MACE-MPA-0 (machine-learned potential) gives Ca2ScAuO6 (Fm-3m) a unit cell volume (40 atoms) of 516.3 Å³. r²SCAN+rVV10 gives CaZrSe3 (P6_3/mmc) a unit cell volume (Z = 2) of 265.6 Å³. DFT (PBEsol) predicts that Pd4In3Sn3 (P-1) has a unit cell volume of 402.2 Å³, a number of atoms in the cell of 20 and a volume per atom of 20.11 Å³. MACE-MPA-0 (machine-learned potential) predicts that Ba3HfSn2O9 (Cmmm) has a unit cell volume (30 atoms) of 441.4 Å³ and a volume per atom of 14.71 Å³. DFT (PBEsol) predicts that FeCo3 (Pmmm) has a unit cell volume of 42.31 Å³, a number of atoms in the cell of 4 and a volume per atom of 10.58 Å³. DFT-LDA gives Na8InHg3Pb4 (P-6m2) a unit cell volume of 420.2 Å³ and a number of atoms in the cell of 16. DFT (PBE) gives MgZn2O3 (Cm) a unit cell volume (Z = 4) of 295.7 Å³. MACE-MPA-0+D3(BJ) (machine-learned potential) gives CdBiO2Cl (P2_1/m) a unit cell volume (Z = 2) of 190.8 Å³ and a volume per atom of 19.08 Å³. DFT (PBEsol) gives Tl2TeCl4I2 (I4/m) a unit cell volume (18 atoms) of 572.0 Å³. HISS+SOC predicts that Cs2KH6N3 (Cm) has a unit cell volume (Z = 2) of 414.7 Å³. HSE06 hybrid DFT gives KN3 (P3_121) a unit cell volume of 211.1 Å³ and a number of atoms in the cell of 12. DFT-LDA predicts that Ge3Si (P6_3mc) has a unit cell volume (8 atoms) of 172.4 Å³. r2SCAN meta-GGA predicts that Ti10Ge7 (P-31m) has a unit cell volume of 271.1 Å³ and a number of atoms in the cell of 17. r2SCAN meta-GGA gives Si3Ge3N8 (Pm) a unit cell volume (14 atoms) of 158.6 Å³. r²SCAN+U predicts that BaCo2GeO6 (P-1) has a unit cell volume (Z = 2) of 260.6 Å³ and a volume per atom of 13.03 Å³. r²SCAN+rVV10 predicts that LaBiSbO6 (Cmc21) has a unit cell volume (72 atoms) of 989.3 Å³ and a volume per atom of 13.74 Å³. DFT-LDA predicts that Ru2Ni3Ag (P4/mmm) has a unit cell volume of 72.54 Å³ and a number of atoms in the cell of 6. vdW-DF-cx predicts that MoPt2-type VNi2 has a unit cell volume of 66.38 Å³ and a number of atoms in the cell of 6. r2SCAN meta-GGA gives MgZn3In4As4Se4 (R3m) a unit cell volume (hexagonal axes) of 1261 Å³ and a number of formula units Z of 3. DFT (PBE) gives LaNiSn (Pnma) a unit cell volume (12 atoms) of 271.3 Å³ and a volume per atom of 22.61 Å³. r2SCAN meta-GGA gives Li2PtAs (F-43m) a unit cell volume of 218.7 Å³ and a number of atoms in the cell of 16. r2SCAN meta-GGA predicts that Ag5Ge (R32) has a unit cell volume (hexagonal axes, Z = 3) of 311.6 Å³. r2SCAN meta-GGA predicts that SrAu5Zn (I-4m2) has a unit cell volume (Z = 2) of 275.1 Å³. MACE-MPA-0 (machine-learned potential) predicts that Sr2SnPbO6 (C2/m) has a unit cell volume of 291.8 Å³, a number of formula units Z of 2 and a volume per atom of 14.59 Å³. r²SCAN+rVV10 predicts that RbBaBr3 (R3c) has a unit cell volume (hexagonal axes, 30 atoms) of 1306 Å³ and a volume per atom of 43.54 Å³. HSE06 hybrid DFT gives KNbO3 (Amm2) a unit cell volume of 129.6 Å³ and a number of atoms in the cell of 10. r²SCAN+rVV10 predicts that V3AlBi (R3m) has a unit cell volume (hexagonal axes, Z = 36) of 3316 Å³. DFT (PBEsol) gives LiMgBi (P4/nmm) a unit cell volume of 136.4 Å³ and a number of atoms in the cell of 6. r²SCAN0 gives trigonal BiF3 a unit cell volume of 302.6 Å³ and a number of formula units Z of 6. DFT (PBEsol) gives Th3Cd5 (Cmcm) a unit cell volume of 829.6 Å³, a number of formula units Z of 4 and a volume per atom of 25.92 Å³. r2SCAN meta-GGA predicts that MgSc3Se (Cmcm) has a unit cell volume (Z = 4) of 474.4 Å³. r²SCAN+U predicts that NaCdMoF6 (P-31c) has a unit cell volume of 257.8 Å³ and a number of formula units Z of 2.